| formula | space group | functional | remark | magnetic moment per formula unit [μB] |
|---|---|---|---|---|
| cubic Laves phase ZrCo2 | - | DFT-r2SCAN | - | 2.03 |
| MgZrNb2S6 (magnesium zirconium niobium sulfide) | #8 | DFT-r2SCAN | the magnetic order is undecided | 0.92 |
| BaSr6Ca2 intermetallic | #12 | DFT-r2SCAN | - | 0.73 |
| Ag2ZnSiTe4 | #82 | r²SCAN+rVV10 | - | 0.00 |